Simulation summary

At the r2SCAN level, tetragonal AgOsCl6 (P4_2/m, #84) shows a calculated least direct gap of 0.82 eV and a calculated band gap with spin-orbit coupling of 0.70 eV.
According to HSE06, monoclinic Rb2WO2F4 (Cm, #8) has a calculated least direct gap of 5.88 eV and a calculated band gap with spin-orbit coupling of 5.79 eV.
According to HSE06, tetragonal K2Ag2TiS4 (P4_2/mcm, #132) has a calculated least direct gap of 2.69 eV and a calculated band gap with spin-orbit coupling of 2.29 eV.
At the HSE06 level, orthorhombic KNOF2 (Pnma, #62) shows a calculated least direct gap of 5.14 eV and a calculated band gap with spin-orbit coupling of 5.10 eV.
At the HSE06 level, K6LiFe24S26Cl (Pmm2) shows a calculated least direct gap of 1.54 eV.
According to HSE06, monoclinic KTlZrS3 (P2_1/m, #11) has a calculated least direct gap of 1.77 eV, a calculated band gap with spin-orbit coupling of 1.68 eV and a calculated least direct gap with spin-orbit coupling of 1.76 eV.
According to r2SCAN, melilite-type Ba2ZnGe2OS6 has a calculated least direct gap of 2.65 eV.
At the HSE06 level, tetragonal NaSrMgBiSe (P4/nmm, #129) shows a calculated least direct gap of 1.38 eV.
According to HSE06, orthorhombic Rb2NaZnCl5 (Cmc2_1, #36) has a calculated least direct gap of 4.71 eV and a calculated band gap with spin-orbit coupling of 4.70 eV.
According to HSE06, AlGe2As (I-42d) has a calculated least direct gap of 1.07 eV, a density of 4.33 g/cm³ and an energy above competing phases of 288 meV/atom.
According to HSE06, monoclinic Rb2BaHgF8 (P2/m, #10) has a calculated least direct gap of 1.74 eV and a calculated band gap with spin-orbit coupling of 1.74 eV.
According to r2SCAN, monoclinic Sr2PbPuO6 (P2_1/c, #14) has a calculated least direct gap of 0.89 eV.
At the HSE06 level, ZnThN2 (P3m1) shows a calculated least direct gap of 3.20 eV, a density of 8.70 g/cm³ and an energy above competing phases of 91 meV/atom.
At the HSE06 level, Cs3CdI5 (Pnma) shows a calculated least direct gap of 3.90 eV, a calculated band gap with spin-orbit coupling of 3.63 eV and a calculated least direct gap with spin-orbit coupling of 3.63 eV.
At the HSEsol level, orthorhombic AgSbS (Pnma, #62) shows a calculated least direct gap of 0.78 eV, a calculated band gap with spin-orbit coupling of 0.64 eV, a density of 5.53 g/cm³ and an energy above competing phases of 36 meV/atom.
According to HSE06, monoclinic Tl2SrNpS4 (P2/m, #10) has a calculated least direct gap of 1.93 eV.
At the r2SCAN level, trigonal RbP3O8 (P-3, #147) shows a calculated least direct gap of 6.13 eV.
According to r2SCAN, monoclinic Rb2MgZn2S4 (C2/m, #12) has a calculated least direct gap of 3.24 eV.
According to HSE06, monoclinic (H3O)CF3SO3 (P2_1/c, #14) has a calculated least direct gap of 8.61 eV and a calculated band gap with spin-orbit coupling of 8.61 eV.
According to HSE06, orthorhombic PrIn2Cl5 (Pnma, #62) (remark: 4f levels left out) has a calculated least direct gap of 3.23 eV.
At the r2SCAN level, cubic Ra2ZnPuO6 (Fm-3m, #225) shows a calculated least direct gap of 0.87 eV and a calculated band gap with spin-orbit coupling of 0.67 eV.
At the HSE06 level, tetragonal NaInSe2 (I-42d, #122) shows a calculated least direct gap of 2.38 eV and a calculated band gap with spin-orbit coupling of 2.31 eV.
At the HSE06 level, monoclinic C4H4KN3O5 (P2_1/c, #14) shows a calculated least direct gap of 5.17 eV and a calculated band gap with spin-orbit coupling of 5.17 eV.
According to HSE06, BiCdFeO4 (Cmcm) has a calculated least direct gap of 2.92 eV and a calculated band gap with spin-orbit coupling of 2.61 eV.